Simulation summary

rhombohedral NiAlTe (space group R3m, no. 160)
functional: r²SCAN+rVV10
single-layer strain on separation from the parent crystal: -0.2 %
bulk layer spacing d: 8.36 Å
min. interlayer contact length: 3.96 Å

trigonal InGeAsS (space group P3m1, no. 156)
functional: r²SCAN+rVV10
single-layer strain on separation from the parent crystal: -0.4 %
bulk layer spacing d: 7.98 Å
min. interlayer contact length: 3.76 Å

rhombohedral Ca2IrB (space group R3m, no. 160)
functional: r²SCAN+rVV10
single-layer strain on separation from the parent crystal: 0.8 %
bulk layer spacing d: 7.73 Å
min. interlayer contact length: 4.07 Å

tetragonal Ni5GeSe2 (space group I4/mmm, no. 139)
functional: r²SCAN+rVV10
single-layer strain on separation from the parent crystal: 0.0 %
bulk layer spacing d: 8.96 Å
min. interlayer contact length: 3.60 Å

hexagonal CaC12 (space group P6/mmm, no. 191)
functional: r²SCAN+rVV10
single-layer strain on separation from the parent crystal: 0.0 %
bulk layer spacing d: 7.74 Å
min. interlayer contact length: 3.21 Å